Computed values

orthorhombic tridymite (silica) (C222₁); rigid-ion Morse (force field); volume of the conventional unit cell 364.3 Å³; number of formula units Z 8
RbLiGeF₆ (P312); PBEsol; conventional cell volume 140.1 Å³; number of atoms in the cell 9
CdZnSe2 (R3m); PBEsol; unit cell volume (hexagonal axes, 12 atoms) 302.8 Å³; volume per atom 25.24 Å³
PbCd4S3Se2 (C2/m); PBEsol; volume of the unit cell (Z = 2) 436.1 Å³
Sc3Al2N5 (I4/mmm); PBE; unit-cell volume 209.7 Å³; number of formula units Z 2
V₄CoNi₄ (I4/mmm); PBEsol; unit cell volume 204.0 Å³; number of atoms in the cell 18
CsNaMnF₆ (F-43m); PBE+U; cell volume V (36 atoms) 638.7 Å³; volume per atom 17.74 Å³
La₄Si₂O₇Te₃ (I4₁/amd); r²SCANh; volume of the unit cell 2424 Å³; number of atoms in the cell 128
HfIr (P4/mmm); optB88-vdW; volume of the conventional unit cell 34.81 Å³; number of formula units Z 1; volume per atom 17.41 Å³
Ag₄InSn₂Sb (I4/mmm); HSE06; volume of the unit cell 383.2 Å³; number of formula units Z 2
Zr₃Ti₂N₅ (I4/mmm); PW91; unit cell volume 225.6 Å³; number of formula units Z 2
δ-yttrium sulfide; rVV10; cell volume V (30 atoms) 726.3 Å³